Crystal	Space group	Theory	Remark	Magnetic moment [μB/formula unit]
AuLa	Pnma	r2SCAN	-	0.00
Ba4AgCu3S4F4	P4/nmm	HSE06	-	0.00
Cr2Na2Se6U	C2/m	r2SCAN	-	8.00
BaAg2Te2	I4/mmm	HSEsol	-	0.00
α-CrF6Li3	-	r²SCAN+U	-	0.00
BeBiF5	P1	r²SCAN+rVV10	-	0.00
CeCl6Li2	P-31m	r²SCAN+rVV10	-	0.00
CoCuNi	P4mm	LDA	another spin order may be lower	2.19
MoCrIr6	P4/mmm	LDA	-	1.81
CaCs2I6Sc	P-6m2	r2SCAN	-	0.00
La2Sb3V5	P-3m1	r²SCAN+rVV10	-	0.00
AgCu2AsS4	I-42m	HSE06+D3	-	0.00
Ca2O8Ti3	C2/m	HSE06	-	0.00
Co3Fe6Ge2Sn7	P6/mmm	PBEsol	-	0.00
CrN2Zr	P-6m2	PBE	not the ground state	3.01
K2NbVCl6	P-3m1	r²SCAN+rVV10	-	0.00
HgPt2Sr2	Immm	r2SCAN	-	0.00
O24Ti15Y	R-3	r²SCAN+U	-	15.00
Pb15RhS32	C2	HSE06	the magnetic order is undecided	0.50
ZrCo2P2	I4/mmm	LDA (VWN)	other calculations of this phase find no net moment	0.73
Cr2GaTa	P4/mmm	WC	another spin order may be lower	2.18
A15 V3Ga	Pm-3n	PBE	other calculations of this phase find no net moment	0.68
PdO2	Pbcn	r2SCAN	-	0.00
Ga3InSb4	I-42m	r2SCAN	-	0.00
Li2HgZn	Fm-3m	r²SCAN+rVV10	-	0.00
AlB2-type magnesium diboride	-	r²SCAN+rVV10	-	0.00
BMn2Pd	Cmcm	r2SCAN	-	0.00
ZnAl2SiN4	Pnma	r2SCAN	-	0.00
ErHO	F-43m	r2SCAN	another spin order may be lower	3.0
AlIr2Ti	I4/mmm	OFR2	-	0.00
GaMg3	Pm-3m	r2SCAN	-	0.00
Ag2CdSnSeS3	Cm	HSE06+D3	-	0.00